AlTi2C MAX phase | GGA-PBEsol | unit cell volume 109.0 Å³ | number of formula units Z 2
AlAg in R-3m | PET-MAD-S 1.6 (machine-learned potential) | cell volume (hexagonal axes) 198.9 Å³ | number of atoms in the cell 12